First-principles data

1. KYHP3O10 in P-1, holes: HSE06 + SOC (remark: The holes are so heavy that they may hop rather than move in bands, which the calculation assumes) Seebeck coefficient at 900 K (doping 1e+18 per cm³) 769 μV/K, Seebeck coefficient at 900 K (doping 1e+19 per cm³) 571 μV/K, Seebeck coefficient at 900 K (doping 1e+20 per cm³) 372 μV/K, Seebeck coefficient at 900 K (doping 1e+21 per cm³) 172 μV/K